With DFT (PBEsol), we obtain for In4GaP4Sb [Imm2] a volume of the unit cell of 518.1 Å³, a number of formula units Z of 2 and a volume per atom of 25.90 Å³.
With AM05, we obtain for YTaGe [P4/nmm] a volume of the unit cell (Z = 2) of 123.2 Å³.
Calculations on ordered Ti0.5Zr0.5TaN2 [Pmm2] with r2SCAN meta-GGA yield a volume of the unit cell (8 atoms) of 85.55 Å³.
With r2SCAN meta-GGA, we obtain for Hf4ZnGaN2 [P-6m2] a volume of the unit cell (8 atoms) of 122.8 Å³ and a volume per atom of 15.35 Å³.